First-principles data

| formula | symmetry | system | method | remark | result |
|---|---|---|---|---|---|
| tetragonal TlAgMoS$_4$(310) | I-4 | - | r²SCAN+rVV10 | perhaps lowered by a distortion | surface energy per unit area 0.26 J m⁻² |
| monoclinic La$_2$MgPtO$_6$(111) | P2$_1$/c | terminated by O over 3 O | DFT (r2SCAN) | - | outward displacement of the outermost O atoms relative to the slab centre -0.34 Å |
| orthorhombic Ti$_3$TaIr$_2$ | Cmmm | - | DFT-PBEsol | - | cell volume per atom 15.1 A^3/atom |
| BaSrS2 | P4/nmm | - | r²SCAN+rVV10 | - | Bader volume averaged over Ba sites 26.7 Å³; Bader volume averaged over Sr sites 19.8 Å³; Bader volume averaged over S sites 36.9 Å³ |
| orthorhombic Zr$_7$TiC$_2$N$_2$ | Imm2 | - | PET-MAD-S 1.6 (machine-learned potential) | - | formation enthalpy -1.07 eV atom⁻¹ |
| orthorhombic Ta$_3$N$_5$(110) grown on cubic CoAl$_2$O$_4$(111) | - | - | r²SCAN+rVV10 | - | work per unit area to separate the interface into two free surfaces 1.50 J m⁻²; shortest nearest-neighbour distance across the interface 1.90 Å; dipole-induced potential shift at the interface -1.19 eV |
| monoclinic Ba$_6$IrIn | C2/m | - | r²SCAN+rVV10 | - | DOS(E$_F$) (with SOC) 0.83 per eV per atom |
| orthorhombic ScPtP | Pnma | - | DFT (r2SCAN) | - | bulk modulus B 154 GPa |
| tetragonal CaTiIrAl | P-42m | - | DFT-PBEsol | - | configurational energy (F-43m ordering taken as zero) 74.15 meV/atom |
| monoclinic NiCrO$_4$ | C2/m | - | r²SCAN+U shifted to the HSE06 gap | - | real part of the refractive index at 589 nm with the electric field 23° off the a axis 2.41; refractive index for 589 nm light polarised parallel to the b-axis 2.44; principal index of refraction at λ = 589 nm with vibration direction 38° from c 2.47 |
| hexagonal Dy$_3$CuSnS$_7$ | P6$_3$ | - | hybrid DFT (HSE06) | - | optical dielectric constant 6.69; optical index n 2.59; optical anisotropy Δn 0.010; reflectivity below the band gap 0.196; electronic dipole polarizability 39.9 Å³ per formula unit |
| orthorhombic HfNb$_{11}$ | Cmmm | - | DFT (r2SCAN) | - | 400–700 nm absorption cross section per volume of a sphere in water in the small-particle limit 14 μm²/μm³; 700–1350 nm absorption cross section per volume of a sphere in water in the small-particle limit 3.8 μm²/μm³ |
| trigonal Mg$_2$GeI$_6$ | P-31m | - | DFT (r2SCAN) | - | non-SOC r2SCAN band gap 3.00 eV |
| tetragonal Si$_3$Ge(210) [diamond structure (310)] covered by hexagonal LaSeF(10-10), fit 2 | - | - | r²SCAN+rVV10 with HSE06 band edges | - | valence-band offset (LaSeF minus Si$_3$Ge) -1.71 eV; conduction-band offset (LaSeF minus Si$_3$Ge) -0.0870 eV |
| ZrNb2Ga | Cmcm | - | DFT (r2SCAN) | - | real permittivity ε′ at 633 nm -3.5; ε″(633 nm) 23 |
| AuSnSbTe3 | P21/m | - | r²SCAN+rVV10 | - | VB1–VB2 splitting 0.36 eV |
| tetragonal Ta$_2$Rh$_9$Zn | P4/mmm | - | DFT (r2SCAN) | - | imaginary dielectric function ε$_2$ (interband only) at 0.5 eV 70; imaginary dielectric function ε$_2$ (interband only) at 0.75 eV 54; imaginary dielectric function ε$_2$ (interband only) at 1 eV 55; imaginary dielectric function ε$_2$ (interband only) at 1.25 eV 56; imaginary dielectric function ε$_2$ (interband only) at 1.5 eV 41; imaginary dielectric function ε$_2$ (interband only) at 2 eV 34 |
| Pb4CdSTe4 | R-3m | +0.8% biaxial strain in the (0001) plane | DFT (r2SCAN) | - | calculated direct band gap 0.962 eV |
| orthorhombic YbGa$_2$Ge$_3$ | Cmc2$_1$ | - | DFT (r2SCAN) | - | Bader volume averaged over Yb sites 17.2 Å³; Bader volume averaged over Ga sites 19.1 Å³; Bader volume averaged over Ge sites 24.3 Å³ |
| monoclinic Sc$_6$Zr$_3$In | P2$_1$/m | - | DFT (r2SCAN) | - | main component V$_{zz}$ of the EFG tensor at In 15.6 ×10²¹ V/m²; (V$_{xx}$ − V$_{yy}$)/V$_{zz}$ at the In site 0.46; size of the In NMR quadrupolar coupling C$_Q$ 292 MHz; position of the highest-frequency peak in the indium NQR spectrum 47.8 MHz |
| cubic Ba$_2$TiNbO$_6$ | Fm-3m | P = 6 GPa | DFT (r2SCAN) | - | lattice parameter a 8.014 Å; ρ$_{calc}$ 6.600 g/cm3; mean NN distance 2.164 Å; shortest Ti–X distance (X in the first shell) 1.994 Å; maximum first-shell Ti–neighbour separation r$_{max}$ 1.994 Å; volume strain ε$_V$ -3.065 % |
| monoclinic C$_{13}$H$_{10}$N$_2$O$_4$ | P2$_1$ | - | r²SCAN+rVV10 | - | VB1–VB2 splitting 0.04 eV |
| monoclinic Sr$_6$Y$_2$Al$_4$O$_{15}$ | C2 | V$_{O}$ defect, 4c site at fractional coordinates (0.07, 0.61, 0.69), growth optimized for forming this defect | r²SCAN with HSE06 band edges | further charges may be stable; From another starting structure this defect rearranged the whole cell, so a lower form exists, its energies are upper limits, and its levels may be wrong | charge-state +1 formation energy (E$_F$ at the VB maximum) -3.24 eV; charge-state 0 formation energy (E$_F$ at the VB maximum) 0.50 eV |
| hexagonal EuSi$_2$ | P6/mmm | - | DFT (r2SCAN) | - | reflectivity (450 nm) 45 %; reflectivity (550 nm) 66 %; reflectivity (633 nm) 71 %; reflectivity (650 nm) 72 % |